magnesium sulfide (R3m, #160) / DFT-r2SCAN / electron occupation of the 3p subshell per sulfur atom: 5.5 / occupied S 3p band centre relative to the VBM: -1.30 eV
Fe2CdRbCl8 (C2/m, #12) / r2SCAN+U+rVV10 / electron occupation of the 3p subshell per chlorine atom: 5.6 / occupied Cl 3p band center relative to the Fermi level: -2.98 eV
Al4CuPtBa2 (Amm2, #38) / DFT-r2SCAN / electron occupation of the 3p subshell per aluminum atom: 2.6 / occupied Al 3p band center relative to the Fermi level: -2.73 eV
C16H22N2O20P4Zn3 (P-1, #2) / r2SCAN+rVV10 / electron occupation of the 2p subshell per carbon atom: 2.7 / occupied C 2p band centre relative to the VBM: -5.15 eV / electron occupation of the 3p subshell per phosphorus atom: 1.3 / occupied P 3p band centre relative to the VBM: -5.52 eV / electron occupation of the 2p subshell per oxygen atom: 5.0 / occupied O 2p band centre relative to the VBM: -3.41 eV
Rh4V3Ge (P2_1, #4) / DFT-r2SCAN / electron occupation of the 3d subshell per vanadium atom: 3.8 / occupied V 3d band center relative to the Fermi level: -2.37 eV / electron occupation of the 4d subshell per rhodium atom: 8.3 / occupied Rh 4d band center relative to the Fermi level: -3.40 eV / electron occupation of the 4s subshell per germanium atom: 1.4 / occupied Ge 4s band center relative to the Fermi level: -9.97 eV
GaAg3La3 (C2/m, #12) / DFT-r2SCAN / electron occupation of the 5d subshell per lanthanum atom: 2.2 / occupied La 5d band center relative to the Fermi level: -1.65 eV / electron occupation of the 4f subshell per lanthanum atom: 0.1 / occupied La 4f band center relative to the Fermi level: -1.44 eV / electron occupation of the 4d subshell per silver atom: 9.7 / occupied Ag 4d band center relative to the Fermi level: -5.17 eV
Ba6Ge2NF (P21/c) / r2SCAN+rVV10 / electron occupation of the 2p subshell per nitrogen atom: 4.8 / occupied N 2p band centre relative to the VBM: -1.74 eV / electron occupation of the 2p subshell per fluorine atom: 5.7 / occupied F 2p band centre relative to the VBM: -6.95 eV
In2Mg2La2Ba (R-3m, #166) / DFT-r2SCAN / electron occupation of the 5s subshell per indium atom: 1.4 / occupied In 5s band center relative to the Fermi level: -5.70 eV / electron occupation of the 5p subshell per indium atom: 3.1 / occupied In 5p band center relative to the Fermi level: -1.57 eV
Ni5Mn3 (Cmmm, #65) / DFT-r2SCAN / electron occupation of the 3d subshell per manganese atom: 5.6 / occupied Mn 3d band center relative to the Fermi level: -3.07 eV / electron occupation of the 3d subshell per nickel atom: 8.8 / occupied Ni 3d band center relative to the Fermi level: -2.10 eV
GaCdCl3 (Pnma, #62) / r2SCAN+rVV10 / electron occupation of the 4d subshell per cadmium atom: 10 / occupied Cd 4d band centre relative to the VBM: -7.82 eV / electron occupation of the 4s subshell per gallium atom: 1.9 / occupied Ga 4s band centre relative to the VBM: -2.71 eV / electron occupation of the 4p subshell per gallium atom: 0.9 / electron occupation of the 3p subshell per chlorine atom: 5.6
GaZnCuRh (Pmmm, #47) / DFT-r2SCAN / electron occupation of the 4d subshell per rhodium atom: 8.6 / occupied Rh 4d band center relative to the Fermi level: -2.86 eV / electron occupation of the 3d subshell per copper atom: 9.7 / occupied Cu 3d band center relative to the Fermi level: -3.56 eV / electron occupation of the 3d subshell per zinc atom: 10 / occupied Zn 3d band center relative to the Fermi level: -7.83 eV
Zn2YCa2 (P4/mbm, #127) / DFT-r2SCAN / electron occupation of the 4d subshell per yttrium atom: 2.7 / occupied Y 4d band center relative to the Fermi level: -1.17 eV / electron occupation of the 3d subshell per zinc atom: 10 / occupied Zn 3d band center relative to the Fermi level: -7.36 eV
ZnAu8Mg2 (Immm, #71) / DFT-r2SCAN / electron occupation of the 5d subshell per gold atom: 9.8 / occupied Au 5d band center relative to the Fermi level: -4.58 eV / electron occupation of the 3d subshell per zinc atom: 10 / occupied Zn 3d band center relative to the Fermi level: -7.68 eV
Cs2AgGdBr6 (Fm-3m) / r2SCAN+rVV10 / electron occupation of the 5p subshell per cesium atom: 6.0 / occupied Cs 5p band centre relative to the VBM: -7.29 eV / electron occupation of the 4d subshell per silver atom: 9.9 / occupied Ag 4d band centre relative to the VBM: -1.97 eV / electron occupation of the 5d subshell per gadolinium atom: 1.8 / electron occupation of the 4f subshell per gadolinium atom: 7.1
C9H10N2O4S (P2_1, #4) / r2SCAN+rVV10 / electron occupation of the 2p subshell per nitrogen atom: 4.1 / occupied N 2p band centre relative to the VBM: -5.62 eV / electron occupation of the 3p subshell per sulfur atom: 3.8 / occupied S 3p band centre relative to the VBM: -2.98 eV
TiAlEu2O6 (P2_1/c, #14) / DFT-r2SCAN / electron occupation of the 3d subshell per titanium atom: 2.0 / occupied Ti 3d band center relative to the Fermi level: -5.37 eV / electron occupation of the 2p subshell per oxygen atom: 4.9 / occupied O 2p band center relative to the Fermi level: -4.35 eV
Bi4Ba8O3 (I4/mmm, #139) / r2SCAN+rVV10 / electron occupation of the 2p subshell per oxygen atom: 5.3 / occupied O 2p band center relative to the Fermi level: -1.99 eV
LaCu2In5 (Immm) / DFT-r2SCAN / electron occupation of the 5d subshell per lanthanum atom: 2.1 / occupied La 5d band center relative to the Fermi level: -2.22 eV / electron occupation of the 4f subshell per lanthanum atom: 0.2 / occupied La 4f band center relative to the Fermi level: -1.22 eV / electron occupation of the 3d subshell per copper atom: 9.7 / occupied Cu 3d band center relative to the Fermi level: -3.62 eV
Ni5Ir2GaSi2 (P4/mbm) / DFT-r2SCAN / electron occupation of the 3d subshell per nickel atom: 8.9 / occupied Ni 3d band center relative to the Fermi level: -2.09 eV / electron occupation of the 5d subshell per iridium atom: 8.1 / occupied Ir 5d band center relative to the Fermi level: -3.21 eV / electron occupation of the 4s subshell per gallium atom: 1.3 / occupied Ga 4s band center relative to the Fermi level: -7.29 eV
La6TeSe2S3 (C2/m, #12) / r2SCAN+rVV10 / electron occupation of the 5d subshell per lanthanum atom: 2.1 / electron occupation of the 4f subshell per lanthanum atom: 0.2 / occupied La 4f band center relative to the Fermi level: -2.34 eV / electron occupation of the 5s subshell per tellurium atom: 1.5 / occupied Te 5s band center relative to the Fermi level: -12.12 eV / electron occupation of the 5p subshell per tellurium atom: 4.3
GaInIr (P-62m, #189) / DFT-r2SCAN / electron occupation of the 4s subshell per gallium atom: 1.1 / occupied Ga 4s band center relative to the Fermi level: -6.81 eV / electron occupation of the 4p subshell per gallium atom: 2.0 / occupied Ga 4p band center relative to the Fermi level: -4.21 eV
C12H7Cl2NO6 (Pc, #7) / r2SCAN+rVV10 / electron occupation of the 2p subshell per nitrogen atom: 3.0 / occupied N 2p band centre relative to the VBM: -6.86 eV / electron occupation of the 3p subshell per chlorine atom: 5.0 / occupied Cl 3p band centre relative to the VBM: -3.66 eV
Sc6Rh7Ga16 (Fm-3m) / DFT-r2SCAN / electron occupation of the 3d subshell per scandium atom: 1.9 / occupied Sc 3d band center relative to the Fermi level: -2.13 eV / electron occupation of the 4d subshell per rhodium atom: 8.4 / occupied Rh 4d band center relative to the Fermi level: -3.06 eV / electron occupation of the 4s subshell per gallium atom: 1.1 / occupied Ga 4s band center relative to the Fermi level: -7.21 eV
Y6SbTe5 (C2/m, #12) / r2SCAN+rVV10 / electron occupation of the 4d subshell per yttrium atom: 2.2 / electron occupation of the 5s subshell per antimony atom: 1.5 / occupied Sb 5s band center relative to the Fermi level: -10.28 eV / electron occupation of the 5p subshell per antimony atom: 3.9 / occupied Sb 5p band center relative to the Fermi level: -3.30 eV / electron occupation of the 5s subshell per tellurium atom: 1.6
MgAuGa (F-43m) / DFT-r2SCAN / electron occupation of the 5d subshell per gold atom: 9.7 / occupied Au 5d band center relative to the Fermi level: -5.33 eV / electron occupation of the 4s subshell per gallium atom: 1.6 / occupied Ga 4s band center relative to the Fermi level: -6.10 eV / electron occupation of the 4p subshell per gallium atom: 2.7 / occupied Ga 4p band center relative to the Fermi level: -2.80 eV
PbRb2O3 (Pnma, #62) / DFT-r2SCAN / electron occupation of the 2p subshell per oxygen atom: 5.0 / occupied O 2p band centre relative to the VBM: -1.04 eV
ZnCm2TiO6 (P2_1/c, #14) / DFT-r2SCAN / electron occupation of the 3d subshell per titanium atom: 1.9 / occupied Ti 3d band centre relative to the VBM: -3.44 eV / electron occupation of the 2p subshell per oxygen atom: 4.9 / occupied O 2p band centre relative to the VBM: -2.58 eV
Cm2B4O9 (P-1) / DFT-r2SCAN / electron occupation of the 2p subshell per oxygen atom: 4.9 / occupied O 2p band centre relative to the VBM: -3.61 eV
YKGe2Cl8 (P-1, #2) / r2SCAN+rVV10 / electron occupation of the 3p subshell per chlorine atom: 5.4 / occupied Cl 3p band centre relative to the VBM: -2.05 eV
Au5Ag3 (P-1, #2) / DFT-r2SCAN / electron occupation of the 4d subshell per silver atom: 9.9 / occupied Ag 4d band center relative to the Fermi level: -4.59 eV / electron occupation of the 5d subshell per gold atom: 9.8 / occupied Au 5d band center relative to the Fermi level: -4.25 eV
Ba4SbOTe (Cmcm, #63) / r2SCAN+rVV10 / electron occupation of the 2p subshell per oxygen atom: 5.3 / occupied O 2p band center relative to the Fermi level: -4.33 eV / electron occupation of the 5s subshell per tellurium atom: 1.9 / occupied Te 5s band center relative to the Fermi level: -12.18 eV / electron occupation of the 5p subshell per tellurium atom: 5.3 / occupied Te 5p band center relative to the Fermi level: -3.92 eV
C7H9FO2 (C2/c, #15) / r2SCAN+rVV10 / electron occupation of the 2p subshell per carbon atom: 2.7 / occupied C 2p band centre relative to the VBM: -4.96 eV / electron occupation of the 1s subshell per hydrogen atom: 0.7 / occupied H 1s band centre relative to the VBM: -5.30 eV / electron occupation of the 2p subshell per oxygen atom: 4.4 / occupied O 2p band centre relative to the VBM: -3.69 eV